Calculated properties

GW (G₀W₀@PBE) gives cubic SrTiO₃ in Pm-3m, no. 221 (-0.75% biaxial strain in the (111) plane) a computed band gap of 3.31 eV. In the lab, unstrained SrTiO3 (Pm-3m) shows a band gap of 3.2 eV (298 K).